Computed values

Q: What does r2SCAN give for ScAl2B28 [P1]?
A: The C11 is 421 GPa, the C12 is 63.8 GPa, the C13 is 69.1 GPa, the C22 is 455 GPa, the C23 is 80.7 GPa and the C33 is 453 GPa.

Task: estimate the vdW-DF3-opt2 result for Sc3Te4 [R3m].
Answer: exfoliation energy per unit area 20.9 meV/Å²

Q: What does Meep, on r²SCAN give for NbMoN [P4/nmm]?
A: The wire-grid extinction ratio (ER) at λ = 365 nm is 46.6 dB and the optical transmission through the wire-grid polarizer (WGP) at 365 nm is 61 %.

Task: estimate the EAM (force field) result for Fe2Ni3Pd [P4/mmm] (remark: doubtful: it relaxed to a cell whose proportions differ from the given one's by over 8%; without LO-TO splitting).
Answer: ω_max(Γ) 298 1/cm